When diniobium carbide (P$\bar{3}$m1) is calculated with DFT (PBEsol), the volume of the unit cell (3 atoms) is 41.44 Å³.
We ran r2SCAN+D4 on BiSI (C2/m) and found that its conventional cell volume (Z = 4) is 383.9 Å³.